Computed values

DFT (r2SCAN) predicts that Pd32Ga3Te9 [R3] has a conventional cell volume (hexagonal axes, Z = 3) of 2183 Å³.
DFT (LDA) predicts that Ni4Cr [#87] has a volume of the conventional unit cell of 101.0 Å³ and a number of formula units Z of 2.
DFT (r2SCAN) gives MgIn10Se10S6 [R3m] a unit cell volume (hexagonal axes, 81 atoms) of 2100 Å³.
DFT (r2SCAN) predicts that BiGdO4 [#15] has a unit cell volume of 325.9 Å³ and a number of atoms in the cell of 24.
DFT (r2SCAN) predicts that GaPtNb6 [#139] has a unit cell volume of 276.2 Å³, a number of formula units Z of 2 and a volume per atom of 17.26 Å³.
DFT (r2SCAN) predicts that BiSnAg6 [#25] has a volume of the conventional unit cell (Z = 1) of 157.6 Å³.
PET-OMat-S (machine-learned potential) gives iron(II,III) sulfide (Fe3S4) [#12] a unit cell volume of 188.6 Å³ and a number of atoms in the cell of 14.
HSE06+D3 gives Ga12PoS11 [P3m1] a unit-cell volume (Z = 1) of 516.7 Å³ and a volume per atom of 21.53 Å³.
r²SCAN+rVV10 predicts that Sr4PtO6 [R-3c] has a unit cell volume (hexagonal axes) of 968.2 Å³, a number of formula units Z of 6 and a volume per atom of 14.67 Å³.
SCAN gives K2CsAs [#225] a unit cell volume (Z = 4) of 555.6 Å³ and a volume per atom of 34.73 Å³.
DFT (PBEsol) gives Pd2PtTi [#63] a volume of the conventional unit cell (Z = 4) of 233.2 Å³.
PET-MAD-S 1.6 (machine-learned potential) gives Si8CGe7 [#5] a unit cell volume of 625.3 Å³, a number of atoms in the cell of 32 and a volume per atom of 19.54 Å³.
DFT (r2SCAN) predicts that Pd4H3 [#221] has a cell volume (7 atoms) of 66.92 Å³ and a volume per atom of 9.560 Å³.
PBE+U predicts that SnCr2SrO6 [#38] has a cell volume (Z = 2) of 238.0 Å³ and a volume per atom of 11.90 Å³.
DFT (PBEsol) predicts that GaAlPtSrSi [#5] has a cell volume V of 194.6 Å³ and a number of atoms in the cell of 10.
DFT (r2SCAN) predicts that Al2KSb2O6F [#155] has a unit cell volume (hexagonal axes, 36 atoms) of 636.8 Å³.
SevenNet-l3i5+D3(BJ) (machine-learned potential) gives PtSnO4 [#12] a conventional cell volume (Z = 2) of 153.3 Å³ and a volume per atom of 12.77 Å³.
DFT (r2SCAN) predicts that W2Tc3Al [P4/mmm] has a volume of the unit cell (Z = 1) of 88.50 Å³ and a volume per atom of 14.75 Å³.
PET-OMat-S (machine-learned potential) gives In7N2P5 [#119] a unit cell volume of 645.5 Å³ and a number of formula units Z of 2.
PET-OMAD-S (machine-learned potential) predicts that GaInAsSb [#25] has a conventional cell volume (4 atoms) of 113.5 Å³.
DFT (LDA) predicts that Cs3FBr2 [#187] has a volume of the unit cell (6 atoms) of 213.5 Å³.
DFT (PBEsol) gives α-cristobalite silica [#92] a unit-cell volume (12 atoms) of 152.6 Å³.
DFT (r2SCAN) gives Mo4Cs5AsO16 [#1] a volume of the conventional unit cell of 1140 Å³ and a number of atoms in the cell of 52.
hybrid DFT (HSE06) predicts that Co4TaCa2Si3 [#115] has a cell volume V of 151.6 Å³, a number of atoms in the cell of 10 and a volume per atom of 15.16 Å³.